Computed values

crystal & space group & theory & cell volume V [Å³] & number of formula units Z & volume per atom [Å³] \\
\hline
ScSbF6 & P1, triclinic & r2SCAN+rVV10 & 249.0 & 2 & 15.56 \\